1. intermetallic Sc2NiPt3Ga2 (P3m1): r²SCAN shortest Ni–Ga distance 2.51 angstrom, shortest Pt–Ga distance 2.55 angstrom, shortest Sc–Pt distance 2.75 angstrom, shortest Sc–Ni distance 2.78 angstrom
2. D03 GaFe3, (311) slab: r²SCAN work function 4.0 eV
3. K3NaF6 (C2/c): r²SCAN distance to the convex hull 59 meV/atom, cohesive energy 3.24 eV per atom, D_calc 2.27 g/cm³
4. AuCs6Br2Cl3 (C2/m): r2SCAN+rVV10 me* along b 0.56 m0, electron effective mass along [001] 0.68 m0, electron effective mass perpendicular to the bc plane 12 m0
5. GaGe (gallium germanide) (Imm2): r²SCAN D_calc 5.53 g/cm³, cohesive energy 3.29 eV per atom, density of states at the Fermi level 0.195 per eV per atom
6. weberite-type Ag2NiCrF7 (Imma): r2SCAN+U (remark: the magnetic order is undecided) maximum local magnetic moment 2.39 Bohr magnetons, magnetic polarization J 0.08 T, ferromagnetic stabilization energy relative to the lowest competing magnetic order -3 meV per magnetic atom
7. HfPtIn (F-43m): r²SCAN (remark: the magnetic order is undecided) magnetic moment per atom 0.2 Bohr magnetons per atom
8. intermetallic SrAg4Ga (Cmmm): r²SCAN interband ε2 at 0.5 eV 41, interband ε2 at 0.75 eV 32, interband ε2 at 1 eV 27, interband ε2 at 1.25 eV 14, interband ε2 at 1.5 eV 11, interband ε2 at 2 eV 9.2
9. amorphous Si87Al13 oxynitride with 87% N: r2SCAN+rVV10 (remark: a learned potential made the glass; this method failed its lab check; its conductivities tend to be low) 600 K thermal conductivity by the Allen-Feldman (AF) method 1.81 W/(m·K)
10. C2N2S2Se (Pnma): N12 reciprocal of the direction-averaged inverse hole effective mass 2.614 m0
11. intermetallic TiRuAl2 (F-43m), Ti_Ru×, cell size N_atoms = 32: LAK (remark: doubtful: the moment doesn't fit the electron count, so bands are partly filled on this k-mesh) total spin moment per cell 3.704 Bohr magnetons, maximum atom-resolved spin moment 1.226 Bohr magnetons
12. intermetallic RuPt2Zn (P4/mmm): rMS-RPBEl calculated E_gap 0.0 eV
13. InZnAsSe (R3m), biaxially strained by +1% in the (0001) plane: HSE lattice strain Δd/d0 of the (0001) planes -0.601 %
14. CuLa2SbS5 (Cmc2_1): r²SCAN average Bader charge of La 1.91 e, average Bader charge of Cu 0.44 e, average Bader charge of Sb 1.25 e, average Bader charge of S -1.10 e
15. intermetallic LaMg4Zn (P-6m2), (10-10) slab: RPBE ΔE_ads of undissociated N2 at the RPBE level -1.72 eV
16. Bi2O9S2 (P-1): r²SCAN calculated direct gap Eg,dir with spin-orbit coupling included 3.53 eV